DFT results

- Co in place of Ni at the interface of NiSi(001) on Si(001), 1.12×10¹⁴ per cm²: HSE06 (remark: an idealized interface; the same calculation in r2SCAN failed its lab check) electron barrier change due to interface doping, Φ_Bn(doped) − Φ_Bn(clean) -0.04 eV